Simulation summary

Compound	Symmetry	Functional	Remark	Result
TiSnBa2O6	#225	PBE	-	unit cell volume 549.8 Å³; number of formula units Z 4
V2O3F	#12	PBE+U	-	unit cell volume 527.5 Å³; number of atoms in the cell 48
PtFe2Cr3	#156	r2SCAN	doubtful	unit cell volume 81.12 Å³; number of atoms in the cell 6
GaMg2AsN4	#31	r2SCAN	-	unit cell volume (Z = 2) 188.3 Å³; volume per atom 11.77 Å³
Hg3STeSe	#9	B3PW91	-	unit cell volume (Z = 4) 731.7 Å³
InBiAu	#216	PET-OMat-S (machine-learned potential)	-	unit cell volume 329.2 Å³; number of formula units Z 4; volume per atom 27.43 Å³
Mn2Ge	#139	PET-OMat-S (machine-learned potential)	-	unit cell volume (12 atoms) 162.3 Å³
γ-CuBr	#216	MS2	-	unit cell volume (Z = 4) 181.3 Å³
chalcopyrite-type ZnSiP2	-	r²SCAN+rVV10	-	unit cell volume (Z = 4) 300.3 Å³
CuPt-ordered GaAlAs2	R3m	PBEsol	-	unit cell volume (hexagonal axes, 12 atoms) 273.8 Å³
CaSbNO2	#140	PBEsol	-	unit cell volume 243.7 Å³; number of atoms in the cell 20
AlGaNAs	#156	PBEsol	-	unit cell volume 65.95 Å³; number of formula units Z 1
Bi3Sn2Hf4Sb3	#42	PBEsol	-	unit cell volume 1166 Å³; number of atoms in the cell 48; volume per atom 24.29 Å³
Bi2Cs	#227	PET-OMAD-S (machine-learned potential)	-	unit cell volume (24 atoms) 889.4 Å³; volume per atom 37.06 Å³
BaPb2O3	Imma	HSE06	-	unit cell volume 559.1 Å³; number of formula units Z 4; volume per atom 23.30 Å³
TaAlS4	#65	PBEsol	-	unit cell volume (12 atoms) 233.0 Å³
Al2InAsSb2	#8	PBEsol	-	unit cell volume (Z = 2) 342.2 Å³
SrGeTe3	P21/c	r²SCAN+rVV10	-	unit cell volume (20 atoms) 719.2 Å³
Fe6SnSi	P4/mmm	r2SCAN	doubtful: it relaxed to a cell whose proportions differ from the given one's by over 8%	unit cell volume 100.6 Å³; number of atoms in the cell 8; volume per atom 12.58 Å³
IrPd	P-6m2	HSE12	-	unit cell volume 28.58 Å³; number of formula units Z 1
Co2CdMgLi4N4	#6	SOGGA	not the ground state	unit cell volume 117.9 Å³; number of atoms in the cell 12
V2KRbCs2O7	#12	r2SCAN	-	unit cell volume 516.9 Å³; number of formula units Z 2
ZrPbO4	#4	r2SCAN	-	unit cell volume (Z = 2) 152.9 Å³
Al2ScYN4	#119	MACE-MPA-0 (machine-learned potential)	-	unit cell volume 177.4 Å³; number of atoms in the cell 16
Al5N2As3	#44	PET-OMat-S (machine-learned potential)	-	unit cell volume 345.1 Å³; number of formula units Z 2; volume per atom 17.25 Å³
Zr3C2	#164	vdW-DF2	-	unit cell volume (5 atoms) 82.37 Å³
beta-tin Si	#141	OFR2	-	unit cell volume 61.08 Å³; number of atoms in the cell 4
zircon-type VYO4	-	r²SCAN+D3(BJ)-ATM	-	unit cell volume 317.4 Å³; number of atoms in the cell 24
In2ZnHfLi2	#107	LDA	-	unit cell volume (Z = 4) 399.3 Å³
Nb2N3	Immm	r2SCAN	-	unit cell volume (10 atoms) 120.6 Å³; volume per atom 12.06 Å³
Ag7Al3	Amm2	r2SCAN	-	unit cell volume (Z = 2) 330.8 Å³; volume per atom 16.54 Å³
PtNiAl2	Pmn21	PET-MAD-S 1.6 (machine-learned potential)	-	unit cell volume (Z = 2) 110.1 Å³; volume per atom 13.76 Å³